Calculated properties

hexagonal Ti4SnPN2 (space group P-6m2) by r2SCAN (remark: metallic, and in good metals electrons carry most of the heat) → Wiedemann–Franz electronic thermal conductivity at 300 K 23 W/m·K, bulk/shear modulus ratio 1.74, longitudinal sound velocity 7.30 km/s, shear sound velocity 4.16 km/s, average elastic wave velocity v_m 4.63 km/s, Debye temperature 582 K, theoretical minimum κ_L 1.6 W/m·K
Ti2MoIn (space group P4/mmm) by r2SCAN (remark: metallic, and in good metals electrons carry most of the heat) → Wiedemann–Franz electronic thermal conductivity at 300 K 20 W/m·K, bulk/shear modulus ratio 2.20, longitudinal sound velocity 5.47 km/s, shear sound velocity 2.91 km/s, average elastic wave velocity v_m 3.25 km/s, Debye temperature 374 K, theoretical minimum κ_L 0.94 W/m·K
TaNbMo2 (space group P4/mmm) by r2SCAN (remark: metallic, and in good metals electrons carry most of the heat) → Wiedemann–Franz electronic thermal conductivity at 300 K 150 W/m·K, bulk/shear modulus ratio 2.94, longitudinal sound velocity 5.42 km/s, shear sound velocity 2.62 km/s, average elastic wave velocity v_m 2.94 km/s, Debye temperature 343 K, theoretical minimum κ_L 0.91 W/m·K
cubic NiCu3 (space group Pm-3m), at 300 K by r2SCAN (remark: metallic, and in good metals electrons carry most of the heat; the lattice part leaves out scattering by electrons, so may be too high) → Wiedemann–Franz electronic thermal conductivity at 300 K 240 W/m·K, lattice thermal conductivity (k_L) 18 W/m·K, lattice thermal conductivity κ_l in the absence of isotopic disorder 18 W/m·K, κ_L at 100 nm grain size 15 W/m·K, lattice thermal diffusivity (D_lat) 5.1 mm²/s, isochoric heat capacity Cv 3.47 MJ/(m³ K), anharmonic phonon line width in % of frequency (heat-capacity-weighted average) 1.3